{"formula": "CsRb3Pt2Bi4", "sg": "Amm2", "xc": "PET-OMat-S (machine-learned potential)", "volume of the unit cell (20 atoms) [Å³]": 816.7, "volume per atom [Å³]": 40.84}
{"formula": "MgZn2-type W2Ni3Si", "xc": "SevenNet-l3i5 (machine-learned potential)", "volume of the unit cell (Z = 2) [Å³]": 147.3}
{"formula": "YLuSi2O7", "sg": "C2, no. 5", "xc": "DFT-PBE", "volume of the unit cell (Z = 2) [Å³]": 289.5, "volume per atom [Å³]": 13.16}
{"formula": "Ca3STe2", "sg": "P-3m1, no. 164", "xc": "DFT-PBEsol", "volume of the unit cell (Z = 1) [Å³]": 167.9}
{"formula": "SrPd3Pt2", "sg": "Cmmm, no. 65", "xc": "MACE-MPA-0 (machine-learned potential)", "volume of the unit cell [Å³]": 229.8, "number of atoms in the cell": 12}
{"formula": "MgTiNiCu", "sg": "F-43m, no. 216", "xc": "DFT (LDA)", "volume of the unit cell (16 atoms) [Å³]": 210.4, "volume per atom [Å³]": 13.15}
{"formula": "Mg6Si2NF", "sg": "Fm-3m, no. 225", "xc": "B3LYP", "volume of the unit cell (Z = 4) [Å³]": 627.7}
{"formula": "Li2RaGeTe4", "sg": "I-42m, no. 121", "xc": "DFT-r2SCAN", "volume of the unit cell [Å³]": 537.2, "number of formula units Z": 2}
{"formula": "KCsAl2Si2", "sg": "P4mm, no. 99", "xc": "mBEEF", "volume of the unit cell [Å³]": 175.5, "number of atoms in the cell": 6}
{"formula": "γ-MoC", "sg": "P-6m2", "xc": "optB86b-vdW", "volume of the unit cell [Å³]": 20.68, "number of atoms in the cell": 2, "volume per atom [Å³]": 10.34}
{"formula": "BaRa3F8", "sg": "Pm-3m, no. 221", "xc": "DFT-r2SCAN", "volume of the unit cell (Z = 1) [Å³]": 255.1, "volume per atom [Å³]": 21.25}
{"formula": "TiRuNiAl", "sg": "P4mm, no. 99", "xc": "DFT-PBEsol", "volume of the unit cell (4 atoms) [Å³]": 52.50}